First-principles data

formula & space group & system & method & remark & extinction coefficient κ (λ = 193 nm) \\
\hline
SrCaTi2O6 & P4/mmm & 2 + 2 superlattice & DFT-HSE06 & doubtful: two programs disagree under PBEsol & 1.484 \\